| crystal | symmetry | case | theory | remark | result |
|---|---|---|---|---|---|
| tetragonal NiSi3P4 | I-42m | at 600 kelvin | DFT-r2SCAN | - | phonon thermal conductivity (κ_ph) 20 W/(m·K); isotope-pure lattice thermal conductivity (LTC) 21 W/(m·K); lattice thermal conductivity κ_L for 100 nm grains 10 W/(m·K); thermal diffusivity due to phonons 9.0 mm²/s; constant-volume volumetric heat capacity ρc_v 2.26 MJ/(m³ K); heat-capacity-weighted anharmonic phonon linewidth as a percentage of frequency 0.98 |
| hcp Ir | P63/mmc | - | vdW-DF-cx | - | lowest zone-centre optic mode frequency (negative when imaginary) 123.4 1/cm |
| LaCo2SiP | I4mm | - | DFT-PBEsol | - | DOS near E_F (about ±0.4 eV) 0.718 states/eV per atom; spin polarisation near the Fermi level 16.44 %; maximum site-projected spin moment 0.566 μ_B |
| monoclinic YIn4I7 | C2/m | - | r2SCAN+rVV10 | - | distance to the convex hull 67 meV per atom; atomisation energy per atom 2.91 eV/atom; calculated density 4.93 g/cm3; E_form (SOC) -0.805 eV/atom |
| monoclinic RbSm(CO3)2 | C2/c | - | DFT-r2SCAN | - | energy separation between the two highest valence bands 0.16 eV |
| orthorhombic La2SeO5 | Aem2 | - | r2SCAN+D3(BJ)-ATM | - | ε_∞ (isotropic average) 3.704; zero-frequency electronic refractive index (directional average) 1.925 |
| orthorhombic CeNiAlSn3 | Cmcm | - | DFT-r2SCAN | - | formation energy -0.36 eV/atom |
| orthorhombic BeZn4S4Se | Imm2 | - | DFT-PBEsol | - | lowest zone-centre optic mode frequency (negative when imaginary) 60.98 1/cm; ε_∞ (isotropic average) 6.205; mean κ_lat (T = 300 K) 14.31 W/(m·K); Tr(κ_L)/3 at 300 K with zero isotopic mass variance 14.95 W/(m·K); zero-frequency electronic refractive index (directional average) 2.491 |
| YScZr2As4 | P2/m | - | DFT-r2SCAN | - | average Bader volume of Y 14.8 Å3; average Bader volume of Sc 11.5 Å3; average Bader volume of Zr 14.6 Å3; average Bader volume of As 28.8 Å3 |
| triclinic Cu2C4N2H3SCl | P-1 | - | r2SCAN+rVV10 | - | average QTAIM charge of Cu 0.61 e; average QTAIM charge of C 0.49 e; average QTAIM charge of N -1.30 e; average QTAIM charge of H 0.13 e; average QTAIM charge of S -0.26 e; average QTAIM charge of Cl -0.70 e |
| β-gallium oxide | - | complex of carbon on the oxygen site and calcium on the gallium site | DFT-HSE06 | the host may rearrange around C_O–Ca_Ga(+1) | transition level ε(1+/0) measured from the VBM 2.96 eV; transition level ε(1+/0) measured down from the CBM 1.23 eV |
| Sr3AgSbO6 | R-3c | electrons | r2SCAN + SOC | - | thermopower S with 1e+18 carriers/cm³ at 300 K -372 μV K⁻¹; thermopower S with 1e+19 carriers/cm³ at 300 K -184 μV K⁻¹; thermopower S with 1e+20 carriers/cm³ at 300 K -55 μV K⁻¹ |
| trigonal Cs2Hg2ZnSnSb4 | P3m1 | - | Boltzmann equation in r2SCAN | without scattering by electrons; metallic, and in good metals electrons carry most of the heat; the lattice part leaves out scattering by electrons, so may be too high | highest-to-lowest directional ratio of lattice thermal conductivity κ_l at 300 K obtained by solving the BTE with r2SCAN force constants 3.98; lowest directional κ_L at 300 K (r2SCAN, phonon BTE) 0.24 W/(m·K); κ_l,avg at T = 300 K (r²SCAN) 0.73 W/(m·K) |
| orthorhombic Ba2Bi3 | Immm | - | r2SCAN+rVV10 | - | ε″ (interband, 3 eV) 11; ε″ (interband, 5 eV) 7.0 |
| Mg4RhPd2Ag | R-3m | - | DFT-r2SCAN | - | volume 15.9 Å³ per atom |
| Y2NbRh3 | R-3m | - | DFT-r2SCAN | - | elastic modulus c11 239 GPa; elastic modulus c12 76.0 GPa; elastic modulus c13 105 GPa; elastic modulus c33 295 GPa; elastic modulus c44 36.7 GPa; elastic modulus c14 4.9 GPa |